{"formula": "monoclinic In2BNP2", "sg": "Cm", "xc": "r²SCAN", "unit cell volume (12 atoms) [Å³]": 205.3}
{"formula": "ScMoC2", "sg": "R-3m", "xc": "r²SCAN", "volume of the conventional unit cell (hexagonal axes, Z = 9) [Å³]": 398.5}
{"formula": "monoclinic AgMo3O6(PO4)2", "sg": "P21/m", "xc": "r²SCAN+U", "cell volume [Å³]": 513.6, "number of atoms in the cell": 40}
{"formula": "wurtzite CdTe", "sg": "P63mc", "xc": "Stillinger-Weber (force field)", "unit cell volume [Å³]": 135.9, "number of formula units Z": 2}
{"formula": "trigonal Co3NiAg4Cu8", "sg": "P3m1", "xc": "PBEsol", "unit cell volume [Å³]": 201.5, "number of formula units Z": 1}
{"formula": "rhombohedral Ti2CO", "sg": "R-3m", "xc": "MACE-MPA-0 (machine-learned potential)", "cell volume V (hexagonal axes) [Å³]": 121.4, "number of atoms in the cell": 12}
{"formula": "hexagonal LuIr2B", "sg": "P6222", "xc": "PBE", "volume of the conventional unit cell (Z = 3) [Å³]": 185.8, "volume per atom [Å³]": 15.48}
{"formula": "CrRu", "sg": "Pm-3m", "xc": "BLYP", "cell volume V (Z = 1) [Å³]": 27.81}
{"formula": "orthorhombic BaCoF4", "sg": "Cmc21", "xc": "r²SCAN+U", "unit cell volume [Å³]": 358.6, "number of atoms in the cell": 24, "volume per atom [Å³]": 14.94}
{"formula": "triclinic GeNb2O7", "sg": "P1", "xc": "r²SCAN+rVV10", "cell volume V (Z = 2) [Å³]": 219.6}
{"formula": "quartz (silica)", "sg": "P3121", "xc": "PBEsol", "unit cell volume [Å³]": 115.5, "number of atoms in the cell": 9}
{"formula": "monoclinic AlGa5Te6", "sg": "Cm", "xc": "r²SCAN+D3(BJ)", "unit cell volume [Å³]": 734.0, "number of atoms in the cell": 24}